{"compound": "orthorhombic ordered InSe₀.₇₅S₀.₂₅", "space_group": "#31", "method": "r²SCAN+rVV10", "remark": "elastically unstable", "elastic constant (C11) [GPa]": 48.0, "elastic constant (C12) [GPa]": 7.2, "elastic constant (C13) [GPa]": 4.5, "elastic constant (C22) [GPa]": 21.8, "elastic constant (C23) [GPa]": 2.7, "elastic constant (C33) [GPa]": 39.3}
{"compound": "fcc Au(110)/rhombohedral Al₂O₃(0001) interface, lattice match 3", "method": "r²SCAN+rVV10", "remark": "this method failed a lab check: work of separation", "work of separation [J/m²]": 1.17}
{"compound": "monoclinic Ba₇Sb₄O", "space_group": "#12", "method": "HSE06", "computed least direct gap [eV]": 1.72, "computed band gap with spin-orbit coupling [eV]": 1.50, "computed least direct gap with spin-orbit coupling [eV]": 1.66}
{"compound": "rhombohedral NaBi₂TaO₆", "space_group": "#146", "system": "(101̄0) biaxial strain, ε = +1.5%", "method": "r2SCAN", "static dielectric constant": 27.8}